Formula, Space group, Functional, Hole effective mass mh* at 17° to the [101] axis [m₀], Hole mass along the b-axis [m₀], Hole effective mass mh* at 2° to the [10−1] axis [m₀]
CaNi2O4, C2/c, r²SCAN+U, 1.9, 3.0, 3.9